First-principles data

compound	symmetry	theory	result
Br₂Cl₄CsMnRb	I4̄m2	HSE06	unit cell volume (18 atoms) 570.3 Å³
CdGeN2	R3m	PET-MAD-S 1.6 (machine-learned potential)	conventional cell volume (hexagonal axes) 162.9 Å³; number of atoms in the cell 12